With r2SCAN meta-GGA, we obtain for SrHf3As4 [P63/mmc] a ρλ along the worst axis of 40.2 ×10⁻¹⁶ Ω m².
Calculations on CsBaMn2I8 [P-3] with r2SCAN+U+rVV10 yield a ρλ along the worst axis of 936 ×10⁻¹⁶ Ω m² and a spin polarization of the current of 100 %.
With r2SCAN meta-GGA, we obtain for CuAuZn3 [P21/m] a ρλ along the worst axis of 12.4 ×10⁻¹⁶ Ω m².
Calculations on Ti4AgIn [Cmmm] with r2SCAN meta-GGA yield a ρλ along the worst axis of 23.7 ×10⁻¹⁶ Ω m².
Calculations on TiCo2 [P63/mmc] with r2SCAN meta-GGA yield a ρλ along the worst axis of 14.0 ×10⁻¹⁶ Ω m² and a spin polarization of the current of 49 %.
With r2SCAN meta-GGA, we obtain for Sc5MgP6 [C2/m] a ρλ along the worst axis of 33.2 ×10⁻¹⁶ Ω m².
With r2SCAN meta-GGA, we obtain for SrPdZn [P-6m2] a ρλ along the worst axis of 22.0 ×10⁻¹⁶ Ω m².
With r2SCAN+rVV10, we obtain for Ag5Te2Se2 [C2/m] a ρλ along the worst axis of 109 ×10⁻¹⁶ Ω m².
With r2SCAN meta-GGA, we obtain for FeCo2Ni [I-4m2] a ρλ along the worst axis of 8.76 ×10⁻¹⁶ Ω m² and a spin polarization of the current of 53 %.
Calculations on HfTiFeRu [P4mm] with r2SCAN meta-GGA yield a ρλ along the worst axis of 29.2 ×10⁻¹⁶ Ω m².
Calculations on NiVTe2 [Pmna] with r2SCAN+rVV10 yield a ρλ along the worst axis of 221 ×10⁻¹⁶ Ω m².
Calculations on SrAl2H2 [P-3m1] with r2SCAN meta-GGA yield a ρλ along the worst axis of 164 ×10⁻¹⁶ Ω m².
With r2SCAN meta-GGA, we obtain for La2RuRh3As4 [P-4m2] a ρλ along the worst axis of 66.6 ×10⁻¹⁶ Ω m².
With r2SCAN meta-GGA, we obtain for CrMn3Ga2C2 [P3m1] a ρλ along the worst axis of 167 ×10⁻¹⁶ Ω m².
Calculations on YAg3Al2 [Cmcm] with r2SCAN meta-GGA yield a ρλ along the worst axis of 17.4 ×10⁻¹⁶ Ω m².
With r2SCAN meta-GGA, we obtain for La6CoRhIr2 [R3] a ρλ along the worst axis of 36.6 ×10⁻¹⁶ Ω m².
With r2SCAN meta-GGA, we obtain for Pd5Ge3 [C2/c] a ρλ along the worst axis of 25.3 ×10⁻¹⁶ Ω m².
With r2SCAN meta-GGA, we obtain for Rb3Au7 [Cmmm] a ρλ along the worst axis of 65.4 ×10⁻¹⁶ Ω m².
Calculations on La2Zn15Ga2 [R-3m] with r2SCAN meta-GGA yield a ρλ along the worst axis of 22.8 ×10⁻¹⁶ Ω m².
With r2SCAN meta-GGA, we obtain for Yb2Pd2In [P4/mbm] a ρλ along the worst axis of 19.7 ×10⁻¹⁶ Ω m².
Calculations on Sr4NiGa3 [Pmm2] with r2SCAN meta-GGA yield a ρλ along the worst axis of 47.2 ×10⁻¹⁶ Ω m².
Calculations on Ca2Ir2ZnAl3 [Cm] with r2SCAN meta-GGA yield a ρλ along the worst axis of 74.6 ×10⁻¹⁶ Ω m².
Calculations on Y3Ir3In2Sn [Amm2] with r2SCAN meta-GGA yield a ρλ along the worst axis of 30.3 ×10⁻¹⁶ Ω m².
With r2SCAN meta-GGA, we obtain for Y2Cu5Zn5 [Pmmm] a ρλ along the worst axis of 12.7 ×10⁻¹⁶ Ω m².